DFT (r2SCAN) run on Sr2CuNiN2 (100) (space group P2_1/m, no. 11) finished: surface energy σ = 0.67 J m-2
DFT (PBE) run on Cu2ZrSi (311) (space group Fm-3m, no. 225) (remark: perhaps lowered by a distortion) finished: surface energy σ = 0.82 J m-2
MS2 run on Sn2SSe (11-20) (space group R-3m, no. 166), 6.2 Å thick (remark: doubtful: it includes the strain energy of another functional's geometry) finished: surface energy σ = 0.52 J m-2
DFT (PBE) run on Hf2ZrCN2 (10-10) (space group P-3m1, no. 164), 8.4 Å thick finished: surface energy σ = 2.69 J m-2
DFT (r2SCAN) run on CaCuAs (0001) (space group P-6m2, no. 187) finished: surface energy σ = 1.07 J m-2
DFT (PBE) run on dhcp aluminum (0001), 11.8 Å thick finished: surface energy σ = 0.84 J m-2 [measured: Al (Fm-3m): mean surface energy 1.14 J/m² (at 23-32% of melting temperature, possibly oxidized surface, void annealing)]
DFT (PBE) run on Ru2Sb2TeS (001) (space group P2_1, no. 4), 18.0 Å thick finished: surface energy σ = 1.41 J m-2
DFT (r2SCAN) run on LaNiAl (space group P-62m), (11-20) surface, no spin finished: surface energy σ = 1.12 J m-2